Al4ScAs5 [I-4] was studied in r2SCAN meta-GGA, where its unit-cell volume equals 479.3 Å³, its number of formula units Z equals 2 and its volume per atom equals 23.96 Å³. Within mBEEF, CuPd2Hf [P4/mmm] is found to have a unit-cell volume (Z = 1) of 60.21 Å³ and a volume per atom of 15.05 Å³.